Computed values

[r2SCAN] tetragonal CeF2LaS2 in P4mm: basal-plane hole effective mass = 4.1 m₀
[r²SCAN+rVV10] rhombohedral Ba2OS in R-3m: basal-plane hole effective mass = 1.0 m₀, c-axis hole mass mh,c = 1.6 m₀
[r²SCAN+rVV10] Rb4KCuSb2 in R-3m: basal-plane hole effective mass = 1.9 m₀, c-axis hole mass mh,c = 11 m₀
[r2SCAN] CuRhF6 in R-3: basal-plane hole effective mass = 2.4 m₀, c-axis hole mass mh,c = 1.6 m₀
[r²SCAN+rVV10] Rb4Hf3S14 in C2/c: hole effective mass at 18 degrees from the direction perpendicular to the bc plane = 0.50 m₀, mh at 18° to [001] = 4.2 m₀, b-axis hole effective mass = 12 m₀
[r²SCAN+rVV10] CsTlI4 in P21/c: c-axis hole mass mh,c = 0.50 m₀, b-axis hole effective mass = 7.6 m₀
[r2SCAN] Li2TcGaH6 in Cm: c-axis hole mass mh,c = 0.44 m₀, b-axis hole effective mass = 4.0 m₀, mh* normal to the bc plane = 9.6 m₀
[r2SCAN] orthorhombic CuLiS4U in Imm2: b-axis hole effective mass = 0.98 m₀, m*h,a = 1.8 m₀, c-axis hole mass mh,c = 2.5 m₀
[r²SCAN+U] monoclinic Mn4O8Sn in C2/m: b-axis hole effective mass = 2.8 m₀, valence-band hole effective mass at an angle of 10° to the reciprocal axis c* = 3.4 m₀, hole band mass in a direction inclined at 10° to [100] = 7.9 m₀
[r2SCAN] monoclinic O8Sb3Ta in Pc: b-axis hole effective mass = 2.5 m₀, mh at 11° to [001] = 3.9 m₀, hole effective mass at 11 degrees from the direction perpendicular to the bc plane = 9.2 m₀
[r²SCAN+rVV10] rhombohedral AsLaSeZn in R-3m: basal-plane hole effective mass = 1.5 m₀, c-axis hole mass mh,c = 0.47 m₀
[r2SCAN] triclinic Cu3O8Rb7 in P1: mh* at 4° from [011] = 17 m₀, mh* at 22° from [1−11] = 41 m₀